PBEsol, quasi-harmonic to first order, at constant pressure, with the electrons' part, if any gives GdIr<sub>4</sub>B<sub>4</sub> (P4<sub>2</sub>/n) a heat capacity at constant pressure at 300 K by PBEsol of 181.8 J/(mol K).
a learned potential, quasi-harmonic to first order, at constant pressure, on a structure that the potential relaxed and DFT didn't gives Tm2AgGe2 (P4/mbm) a heat capacity at constant pressure at 300 K by a learned potential of 123.5 J/(mol K).
PBEsol predicts that NaLuS<sub>2</sub> (C2/m) has a mean linear thermal expansion coefficient at 300 K of 16.72 10⁻⁶/K, a mean Grüneisen parameter at 300 K of 1.386, a heat capacity at constant pressure at 300 K of 94.92 J/(mol K) and an entropy at 298.15 K of 127.16 J/(mol K).
PBEsol, harmonic predicts that Li<sub>2</sub>CuSi<sub>2</sub> (I4<sub>1</sub>/amd) has a ratio of the lowest phonon gap's upper edge to its lower (1 if there is no gap) by PBEsol of 1.06, a zero-point energy by PBEsol of 53.7 meV per atom and a vibrational entropy at 298 K by PBEsol of 106.5 J/(mol K).